{"compound": "CrMn4Co3", "space_group": "P4/mmm", "method": "r2SCAN meta-GGA", "μ0M [T]": 1.59, "degree of spin polarisation at the Fermi energy [%]": 84}
{"compound": "Cu2MnS3", "space_group": "C2/m", "method": "r2SCAN meta-GGA", "μ0M [T]": 0.34, "degree of spin polarisation at the Fermi energy [%]": 82}
{"compound": "PaCs2Br5Cl", "space_group": "I4mm", "method": "r2SCAN+rVV10", "μ0M [T]": 0.035}
{"compound": "neptunium plutonium sulfide (Np4PuS10)", "space_group": "I4/m", "method": "r2SCAN meta-GGA", "μ0M [T]": 0.55}
{"compound": "Rb2NpCl6", "space_group": "Fm-3m", "method": "r2SCAN+U", "μ0M [T]": 0.12}
{"compound": "Cs3K2PuF9", "space_group": "P-3m1", "method": "r2SCAN+U", "μ0M [T]": 0.14}
{"compound": "CeSBr3", "space_group": "C2/m", "method": "r2SCAN+U", "μ0M [T]": 0.075, "degree of spin polarisation at the Fermi energy [%]": 100}
{"compound": "barium iron iridium oxide (Ba4FeIr2O10)", "space_group": "Cmc2_1", "method": "r2SCAN+U", "μ0M [T]": 0.28, "degree of spin polarisation at the Fermi energy [%]": -90}